According to LDA, TlYS2 (space group R3m) has a volume of the unit cell (hexagonal axes) of 292.6 Å³ and a number of formula units Z of 3.